{"compound": "Li4Cr3Sn2V3O16", "space_group": "P1", "method": "r²SCAN+U shifted to the HSE06 gap", "n(0)": 2.12, "optical dielectric constant": 4.49, "index of refraction at 589 nm": 2.32, "Δn (long-wavelength limit)": 0.182, "birefringence Δn at 589 nm": 0.468, "direct optical absorption onset E_onset at 1 μm⁻¹ [eV]": 2.21}
{"compound": "Li2PbCdF8", "space_group": "Cmmm", "method": "r²SCAN", "formation enthalpy [eV/atom]": -2.5}
{"compound": "Ba6RhPt2", "space_group": "Pnnm", "method": "r²SCAN", "second-order elastic constant C44 [GPa]": 10.2, "second-order elastic constant C55 [GPa]": 8.4, "second-order elastic constant C66 [GPa]": 6.7}
{"compound": "FrCeTe2", "space_group": "R-3m", "method": "r²SCAN+rVV10", "avg. Bader vol. (Fr) [Å3]": 45.7, "avg. Bader vol. (Ce) [Å3]": 23.3, "avg. Bader vol. (Te) [Å3]": 51.5}
{"compound": "CuGaSeTe", "space_group": "I212121", "system": "+0.8% biaxial strain in the (100) plane", "method": "r²SCAN", "elastic strain energy [meV atom⁻¹]": 0.787, "mean in-plane stress (negative in compression) [GPa]": 0.633}
{"compound": "CaZnCdSeO6", "space_group": "R3", "method": "B3PW91", "remark": "doubtful: the cells may differ in a second way, such as a distortion that only some of them made, so their differences needn't come from the stated change", "computed band gap [eV]": 3.7}
{"compound": "La2GaSi", "space_group": "P21/m", "method": "r²SCAN", "La 5d orbital occupancy per atom": 2.1, "mean energy of the filled lanthanum 5d states measured from the Fermi level [eV]": -1.65, "La 4f orbital occupancy per atom": 0.1, "mean energy of the filled lanthanum 4f states measured from the Fermi level [eV]": -1.33, "Ga 4s orbital occupancy per atom": 1.1, "mean energy of the filled gallium 4s states measured from the Fermi level [eV]": -6.08}
{"compound": "glassy 46HfO2-36SiO2-18ZrO2 (mol%)", "method": "r²SCAN+rVV10", "remark": "a learned potential made the glass; this method failed its lab check; its conductivities tend to be low", "harmonic (Allen-Feldman) thermal conductivity at 100 K [W m-1 K-1]": 0.344, "harmonic (Allen-Feldman) thermal conductivity at 150 K [W m-1 K-1]": 0.469, "harmonic (Allen-Feldman) thermal conductivity at 200 K [W m-1 K-1]": 0.563, "harmonic (Allen-Feldman) thermal conductivity at 250 K [W m-1 K-1]": 0.632, "harmonic (Allen-Feldman) thermal conductivity at 400 K [W m-1 K-1]": 0.752, "harmonic (Allen-Feldman) thermal conductivity at 500 K [W m-1 K-1]": 0.794}
{"compound": "cubic Ir (100) on top of cubic Si (100)", "method": "r²SCAN+rVV10 with HSE06 band edges", "remark": "this method failed a lab check: a barrier's change between two metals on one substrate", "Schottky barrier height for electrons [eV]": 0.449, "Schottky barrier height for holes [eV]": 0.667, "lab value": "Ir on Si: Schottky barrier for electrons 0.92 eV ((001) face, laterally homogeneous, image-force corrected, I/V), Schottky barrier for holes 0.25 eV ((001) face, laterally homogeneous, image-force corrected, I/V)"}
{"compound": "In2SSeTe", "space_group": "Cm", "method": "r²SCAN", "min. optical phonon freq. at Γ (imag. as negative) [1/cm]": 34.47, "lattice thermal conductivity at 300 K, averaged over x, y and z [W m-1 K-1]": 2.545, "isotopically pure lattice thermal conductivity κ_pure at 300 K, averaged over x, y and z [W m-1 K-1]": 2.567}
{"compound": "SrBiO2Br", "space_group": "Cmcm", "system": "(130) slab, top layer BiO2Br, then Sr", "method": "r²SCAN", "surface energy γ [J/m^2]": 0.5}
{"compound": "AlHCl4", "space_group": "C2/c", "method": "r²SCAN+rVV10 shifted to the HSE06 gap", "RI at 589 nm (along b)": 1.66, "n(589 nm) at 26° from c": 1.67, "refractive index at 589 nm in a direction 30° from the a axis": 1.82}
{"compound": "BaCu2Ga", "space_group": "Pmmn", "method": "r²SCAN", "DOS at E_F [per eV per atom]": 0.48}
{"compound": "Na2MnSiO4", "space_group": "Pc", "method": "r²SCAN+U and HSE06", "maximum longitudinal piezoelectric stress coefficient [C/m2]": 0.82, "maximum longitudinal piezoelectric strain coefficient [pC/N]": 13.1, "largest shear component of the piezoelectric strain tensor [pC/N]": 19.2, "unsigned hydrostatic piezo coefficient d_h [pC/N]": 1.3, "longitudinal g_max [mV m/N]": 188, "largest squared electromechanical coupling coefficient for thickness vibration [%]": 9.7}
{"compound": "K3Pr(PO4)2", "space_group": "P21/m", "method": "r²SCAN", "remark": "has imaginary modes", "maximum imaginary frequency in the phonon spectrum (given as negative) [1/cm]": -61, "maximum phonon wavenumber [1/cm]": 1123, "frequency of the highest longitudinal optical (LO) mode at the Γ point [1/cm]": 1123}
{"compound": "GeH4", "space_group": "I-43m", "method": "GLLB-SC", "m_e* [m_e]": 6.05}
{"compound": "ε-GaTe", "space_group": "P-6m2", "method": "r²SCAN and r²SCAN+rVV10", "largest linear electro-optic coefficient [pm/V]": 2.43, "largest EO figure of merit n³r [pm/V]": 69.1, "maximum electro-optic figure of merit n³r/ε (ε along the field) [pm/V]": 5.91}
{"compound": "CaCo2Ga5", "space_group": "Immm", "method": "r²SCAN", "interband imaginary permittivity ε″ at 3 eV": 13, "interband imaginary permittivity ε″ at 5 eV": 8.7}
{"compound": "KCoFe2Br8", "space_group": "P1", "method": "r²SCAN+U+rVV10", "principal component of the electric field gradient at the potassium site [×10²¹ V/m²]": -1.37, "K quadrupolar asymmetry parameter η_Q": 0.30, "K NQCC (absolute value) [MHz]": 1.99, "frequency of the uppermost K NQR line [MHz]": 1.01, "principal component of the electric field gradient at the cobalt site [×10²¹ V/m²]": 7.73, "Co quadrupolar asymmetry parameter η_Q": 0.13}
{"compound": "Y(SeO3)F", "space_group": "P21/m", "system": "F self-interstitial", "method": "r²SCAN with HSE06 band edges", "number of unpaired electrons in the +1 charge state": 0.00, "number of unpaired electrons in the 0 charge state": 1, "number of unpaired electrons in the -1 charge state": 0.00}
{"compound": "Y2Zn2Sn", "space_group": "P4/mbm", "method": "r²SCAN", "atomic volume [Å³/atom]": 23}
{"compound": "MgCo2Al3", "space_group": "P4/mmm", "method": "r²SCAN", "net magnetization [T]": 0.20, "spin polarisation at the Fermi level [%]": 35}
{"compound": "Ge2S5", "space_group": "P-1", "method": "r²SCAN+rVV10", "vib. free energy (50 K) [meV atom⁻¹]": 44, "vib. free energy (100 K) [meV atom⁻¹]": 40, "vib. free energy (200 K) [meV atom⁻¹]": 24, "vib. free energy (298 K) [meV atom⁻¹]": -1, "vib. free energy (600 K) [meV atom⁻¹]": -119, "vib. free energy (1000 K) [meV atom⁻¹]": -334}
{"compound": "Ni2C", "space_group": "Cmmm", "method": "r²SCAN", "atomic volume [Å³/atom]": 9}